Q: What does DFT-LDA give for C substituting for B (site 1 of 2) in Ga2AlB2As5 (Cm) (1 in 12)?
A: The theoretical energy of the lowest unoccupied state relative to the highest occupied state is 0.000 eV.

Task: estimate the DFT-LDA result for Cu4Hf3Sn4 (I-42m).
Answer: theoretical energy of the lowest unoccupied state relative to the highest occupied state 0.000 eV

Task: estimate the r2SCAN+rVV10 result for mercury substituting for copper (Hg(Cu)) in černýite (copper cadmium tin sulfide) (1 in 8).
Answer: theoretical energy of the lowest unoccupied state relative to the highest occupied state 0.000 eV

Task: estimate the GGA-PBEsol result for Mn substituting for Cu in AgCuHgSnS4 (I-4) (1 in 8) (remark: doubtful: the moment doesn't fit the electron count, so bands are partly filled on this k-mesh).
Answer: theoretical energy of the lowest unoccupied state relative to the highest occupied state 0.000 eV

Task: estimate the GGA-PBEsol result for cobalt substituting for zinc (Co(Zn)) (site 2 of 3) in tetragonal zinc phosphide (1 in 24) (remark: doubtful: the moment doesn't fit the electron count, so bands are partly filled on this k-mesh).
Answer: theoretical energy of the lowest unoccupied state relative to the highest occupied state 0.000 eV

Task: estimate the AM05 result for a neutral K vacancy (next to 6 K and 4 Tl) in KTl (Cmce) (24-atom cell).
Answer: theoretical energy of the lowest unoccupied state relative to the highest occupied state 0.000 eV

Task: estimate the GGA-PBEsol result for a neutral cadmium-on-tellurium antisite (Cd(Te)) (site 3 of 3) in CdHgSTe (No. 156) (36-atom cell).
Answer: theoretical energy of the lowest unoccupied state relative to the highest occupied state 0.000 eV

Q: What does r2SCAN0 give for a neutral F vacancy (5-fold site) in Ba2CuF6 (Cmce) (36-atom cell) (remark: doubtful: the k-mesh, or the interpolation on it, may be too coarse)?
A: The theoretical energy of the lowest unoccupied state relative to the highest occupied state is 0.776 eV.

Task: estimate the r2SCAN+SOC result for a neutral Li interstitial in NaIn2GaF6 (Fm-3m) (40-atom cell).
Answer: theoretical energy of the lowest unoccupied state relative to the highest occupied state 0.000 eV

Q: What does GGA-PBEsol give for magnesium substituting for lead (Mg(Pb)) in plattnerite (lead dioxide) (25% Mg)?
A: The theoretical energy of the lowest unoccupied state relative to the highest occupied state is 0.000 eV.

Q: What does DFT-LDA give for indium substituting for mercury (In(Hg)) (next to 3 S and 1 Se) in Hg3S2Se (No. 8) (1 in 18)?
A: The theoretical energy of the lowest unoccupied state relative to the highest occupied state is 0.000 eV.

Q: What does optB86b-vdW give for SnSi7C2Ge6 (No. 8)?
A: The theoretical energy of the lowest unoccupied state relative to the highest occupied state is 0.000 eV.

Q: What does r²SCAN give for bismuth substituting for tin (Bi(Sn)) in K2CdSn (No. 63) (1 in 8)?
A: The theoretical energy of the lowest unoccupied state relative to the highest occupied state is 0.000 eV.

Task: estimate the TM result for Mg7ReP4N12 (No. 1) (middle pair).
Answer: theoretical energy of the lowest unoccupied state relative to the highest occupied state 0.870 eV

Q: What does r2SCAN+D4+SOC give for a neutral antimony-on-indium antisite (Sb(In)) (site 3 of 4) in In4Al4As5Sb3 (No. 8) (32-atom cell)?
A: The theoretical energy of the lowest unoccupied state relative to the highest occupied state is 0.000 eV.

Q: What does r²SCAN give for a neutral gallium-site vacancy (V(Ga)) (site 1 of 3) in Ga3AlP2Sb2 (No. 6) (32-atom cell)?
A: The theoretical energy of the lowest unoccupied state relative to the highest occupied state is 0.000 eV.

Q: What does r²SCAN give for a neutral tin-on-silicon antisite (Sn(Si)) in ordered Sn0.25Si0.25Ge0.5 (No. 115) (32-atom cell)?
A: The theoretical energy of the lowest unoccupied state relative to the highest occupied state is 0.195 eV.

Q: What does EV93 give for a neutral antimony-on-indium antisite (Sb(In)) (next to 4 As) in In2Al4As3Sb3 (No. 156) (48-atom cell)?
A: The theoretical energy of the lowest unoccupied state relative to the highest occupied state is 0.000 eV.

Task: estimate the HSE result for nickel substituting for cobalt (Ni(Co)) (site 3 of 4) in ordered CoGe0.375Si0.625 (No. 146) (1 in 16).
Answer: theoretical energy of the lowest unoccupied state relative to the highest occupied state 0.000 eV

Q: What does rVV10 give for ordered In0.8Al0.2N (No. 8)?
A: The theoretical energy of the lowest unoccupied state relative to the highest occupied state is 0.069 eV.

Task: estimate the DD-r2SCANH result for Ta substituting for Ga in chalcopyrite CuGaSe2 (I-42d) (1 in 10).
Answer: theoretical energy of the lowest unoccupied state relative to the highest occupied state 0.732 eV, net spin magnetic moment per cell 2 μB and maximum atom-resolved spin moment 1.159 μB

Q: What does HSE give for gadolinium substituting for vanadium (Gd(V)) in lanthanum vanadate (LaVO4) (No. 14) (1 in 4)?
A: The theoretical energy of the lowest unoccupied state relative to the highest occupied state is 2.045 eV, the net spin magnetic moment per cell is 5 μB and the maximum atom-resolved spin moment is 6.764 μB.

Task: estimate the DD-r2SCANH result for Sb substituting for Se in Ag2SeO3 (P21/c) (1 in 8).
Answer: theoretical energy of the lowest unoccupied state relative to the highest occupied state 2.315 eV, net spin magnetic moment per cell 1 μB and maximum atom-resolved spin moment 0.433 μB

Task: estimate the GGA-PBEsol result for P substituting for S (site 4 of 4) in Hg2ZnS2Se (Cm) (1 in 12).
Answer: theoretical energy of the lowest unoccupied state relative to the highest occupied state 0.000 eV